Ni4Pd(110) surface [I4/mmm, no. 139] (9.0 Å thick film) was studied in PBEsol, where its D(E) averaged from about 0.2 eV below to about 0.2 eV above EF equals 1.688 states/eV per atom, its electron spin polarization in an energy window around EF equals -77.22 % and its highest spin moment of any atom equals 0.815 μ_B.